Compound & Space group & Functional & Result \\
\hline
Li$_{2}$InGaTe$_{4}$ & I$\bar{4}$, no. 82 & r2SCAN+rVV10 & shear modulus μ 12.8 GPa; E 33.6 GPa; transverse contraction ratio 0.31; ρ$_{calc}$ 4.74 g/cm^3; hydrostatic bulk modulus 29.4 GPa; universal anisotropy index A^U 0.87 \\
Sr$_{2}$PdRhN$_{2}$ & Pmmm, no. 47 & r²SCAN & shear modulus μ 46.7 GPa; E 121 GPa; transverse contraction ratio 0.30; ρ$_{calc}$ 6.15 g/cm^3; hydrostatic bulk modulus 92.1 GPa; universal anisotropy index A^U 2.1 \\
Lu$_{3}$Fe$_{2}$Si$_{3}$ & Cmcm, no. 63 & r²SCAN & shear modulus μ 83 GPa; E 196 GPa \\
spinel MnIn$_{2}$O$_{4}$ & - & r2SCAN+U & shear modulus μ 55.1 GPa; E 147 GPa; transverse contraction ratio 0.34; ρ$_{calc}$ 6.25 g/cm^3; hydrostatic bulk modulus 149 GPa; universal anisotropy index A^U 0.28 \\
C$_{18}$H$_{32}$O$_{22}$Y$_{2}$ & P$\bar{1}$, no. 2 & r2SCAN+rVV10 & shear modulus μ 10.6 GPa; E 28.0 GPa; transverse contraction ratio 0.32; ρ$_{calc}$ 1.83 g/cm^3; hydrostatic bulk modulus 21.9 GPa; universal anisotropy index A^U 4.6 \\
InSn3 & I4/mmm & r²SCAN & shear modulus μ 8.7 GPa; E 24.7 GPa; transverse contraction ratio 0.42; ρ$_{calc}$ 7.23 g/cm^3; hydrostatic bulk modulus 48.0 GPa; universal anisotropy index A^U 1.5 \\
La12ScSn3 & P4/mmm & r²SCAN & shear modulus μ 22.3 GPa; E 55.9 GPa; transverse contraction ratio 0.25; ρ$_{calc}$ 6.57 g/cm^3; hydrostatic bulk modulus 37.8 GPa; universal anisotropy index A^U 0.31 \\
BaPtS6 & P-1 & r2SCAN+rVV10 & shear modulus μ 10.2 GPa; E 26.8 GPa; transverse contraction ratio 0.31; ρ$_{calc}$ 3.74 g/cm^3; hydrostatic bulk modulus 21.0 GPa; universal anisotropy index A^U 9.0 \\
Li$_{2}$CdSiS$_{4}$ & I$\bar{4}$2m, no. 121 & r2SCAN+rVV10 & shear modulus μ 17 GPa; E 42 GPa \\
MgIrSn & F$\bar{4}$3m, no. 216 & r²SCAN & shear modulus μ 37.7 GPa; E 102 GPa; transverse contraction ratio 0.35; ρ$_{calc}$ 9.18 g/cm^3; hydrostatic bulk modulus 115 GPa; universal anisotropy index A^U 0.00 \\
YAu$_{6}$Al & C2/m, no. 12 & r²SCAN & shear modulus μ 22.6 GPa; E 64.0 GPa; transverse contraction ratio 0.41; ρ$_{calc}$ 14.7 g/cm^3; hydrostatic bulk modulus 123 GPa; universal anisotropy index A^U 2.5 \\
CaLa$_{2}$Bi$_{2}$ & P4/mbm, no. 127 & r2SCAN+rVV10 & shear modulus μ 32.6 GPa; E 80.4 GPa; transverse contraction ratio 0.23; ρ$_{calc}$ 7.24 g/cm^3; hydrostatic bulk modulus 49.9 GPa; universal anisotropy index A^U 0.07 \\
nitrogen trifluoride & P6$_{3}$mc, no. 186 & r2SCAN+rVV10 & shear modulus μ 4 GPa; E 10 GPa \\
Bi$_{2}$MgIrO$_{6}$ & P2$_{1}$/c, no. 14 & r²SCAN & shear modulus μ 59.5 GPa; E 150 GPa; transverse contraction ratio 0.26; ρ$_{calc}$ 9.69 g/cm^3; hydrostatic bulk modulus 106 GPa; universal anisotropy index A^U 0.19 \\
Cs$_{3}$LaBi$_{2}$O$_{6}$ & P$\bar{3}$m1, no. 164 & r2SCAN+rVV10 & shear modulus μ 20 GPa; E 50 GPa \\
La$_{2}$MnZnAs$_{2}$O$_{2}$ & P$\bar{4}$m2, no. 115 & r²SCAN & shear modulus μ 43.4 GPa; E 109 GPa; transverse contraction ratio 0.26; ρ$_{calc}$ 6.28 g/cm^3; hydrostatic bulk modulus 73.5 GPa; universal anisotropy index A^U 0.31 \\
Ba3Ta4O12 & Im-3m & r²SCAN & shear modulus μ 121 GPa; E 302 GPa \\
LaCr$_{2}$Si$_{2}$C & P4/mmm, no. 123 & r²SCAN & shear modulus μ 102 GPa; E 247 GPa; transverse contraction ratio 0.21; ρ$_{calc}$ 5.74 g/cm^3; hydrostatic bulk modulus 140 GPa; universal anisotropy index A^U 0.14 \\
SrCa6O(PO4)4 & R-3m & r²SCAN & shear modulus μ 47.5 GPa; E 123 GPa; transverse contraction ratio 0.29; ρ$_{calc}$ 3.36 g/cm^3; hydrostatic bulk modulus 99.4 GPa; universal anisotropy index A^U 0.75 \\
LiTl3Mo2O8 & P63mc & r²SCAN & shear modulus μ 9.3 GPa; E 25.6 GPa; transverse contraction ratio 0.38; ρ$_{calc}$ 6.33 g/cm^3; hydrostatic bulk modulus 34.9 GPa; universal anisotropy index A^U 1.8 \\
Ba$_{3}$Zn$_{2}$Ge$_{4}$ & C2/m, no. 12 & r²SCAN & shear modulus μ 35.9 GPa; E 86.0 GPa; transverse contraction ratio 0.20; ρ$_{calc}$ 5.60 g/cm^3; hydrostatic bulk modulus 47.0 GPa; universal anisotropy index A^U 0.10 \\
Mg3BN3 & P63/mmc & PBEsol & shear modulus μ 36 GPa; E 98 GPa \\
Pd3B2 & R-3c & r²SCAN & shear modulus μ 62 GPa; E 167 GPa \\
Ti$_{25}$Mo$_{5}$N$_{29}$ & P4/m, no. 83 & r²SCAN & shear modulus μ 186 GPa; E 463 GPa \\